First-principles data

C18H8N4O2 (space group C2/m), at 1 GPa by DFT (LDA) -> hole effective mass mh* harmonically averaged over directions 1.557 m_e
C14H12O8S4 (space group P-1) by DFT-r2SCAN -> hole effective mass mh* harmonically averaged over directions 2.203 m_e
Na4SnPb3Br12 (space group I4/m) by DFT-r2SCAN -> hole effective mass mh* harmonically averaged over directions 0.236 m_e
CsRbLi4Sb2 (space group Pmm2) by DFT (LDA) (remark: doubtful) -> hole effective mass mh* harmonically averaged over directions 0.342 m_e